Calculated properties

tetragonal Pt8Ga2As (P4/mmm, tetragonal) was studied in r²SCAN, where its unit cell volume equals 169.9 Å³ and its number of atoms in the cell equals 11.
Within r²SCAN, cubic NaTaO3 (Pm-3m) is found to have a unit cell volume (Z = 1) of 61.37 Å³.
Within r²SCAN, hexagonal CeNiCd (P-62m, hexagonal) is found to have a volume of the conventional unit cell (Z = 3) of 183.1 Å³.
tetragonal CePO4 (cerium orthophosphate) (I4_1/a, tetragonal) was studied in r²SCAN+U, where its unit-cell volume equals 290.9 Å³, its number of formula units Z equals 4 and its volume per atom equals 12.12 Å³.
Within PBEsol, orthorhombic GeC (germanium carbide) (Imm2, orthorhombic) is found to have a unit-cell volume of 145.0 Å³, a number of formula units Z of 6 and a volume per atom of 12.08 Å³.
LiAg(CO3)2 (P-1) was studied in r²SCAN+D4, where its unit cell volume (Z = 1) equals 100.6 Å³.
Within revTPSS, orthorhombic Sn2Pb3Si3 (Amm2, orthorhombic) is found to have a volume of the unit cell of 503.5 Å³ and a number of atoms in the cell of 16.
orthorhombic ZnSnSeTe (Amm2, orthorhombic) was studied in rVV10, where its unit cell volume equals 227.9 Å³ and its number of atoms in the cell equals 8.
GeAs2Se5 (P21) was studied in r²SCAN+rVV10, where its cell volume equals 420.2 Å³ and its number of formula units Z equals 2.
Within r²SCAN, monoclinic HfZr2Au6 (C2/m, monoclinic) is found to have a unit-cell volume (18 atoms) of 339.3 Å³.
cubic Mg3NiO4 (Pm-3m, cubic) was studied in r²SCAN+U, where its conventional cell volume (Z = 1) equals 74.16 Å³ and its volume per atom equals 9.270 Å³.
Within PET-OMat-S (machine-learned potential), tetragonal Ba2HgZnO4 (P4/mmm, tetragonal) is found to have a conventional cell volume of 156.7 Å³ and a number of formula units Z of 1.
rhombohedral ZnS2C2O6F6 (R-3, rhombohedral) was studied in r²SCAN+D3(BJ), where its cell volume (hexagonal axes) equals 642.9 Å³ and its number of atoms in the cell equals 51.
tetragonal KNaMoO2F4 (P4/nmm, tetragonal) was studied in r²SCAN, where its unit cell volume equals 294.3 Å³ and its number of atoms in the cell equals 18.
Within EAM (force field), rhombohedral CoCu3 (R-3m, rhombohedral) is found to have a volume of the unit cell (hexagonal axes) of 139.8 Å³ and a number of atoms in the cell of 12.
Within PET-MAD-S 1.6 (machine-learned potential), In4AlP3Sb2 (Cm) is found to have a unit cell volume of 560.7 Å³ and a number of formula units Z of 2.